* ZnCdMnNbO6 (P1), spins alternating (001) planes: HISS largest spin moment on one atom 3.466 μB, energy relative to the ferromagnetic start 0.25 meV per Mn atom
* CoNiB (Fdd2, orthorhombic), Fe-on-Co substitution (FeCo), 1 in 8: DFT-HSE06 (remark: doubtful: it includes the strain energy of another functional's geometry) substitution energy -1.36 eV